compound; space group; functional; result
HfCuKS₃; Cmcm, #63; GGA-PBE; ΔHf -1.28 eV/atom
MgAgAs-type PtTiGe; -; HSE06 hybrid DFT; calculated VBM–CBM gap 1.65 eV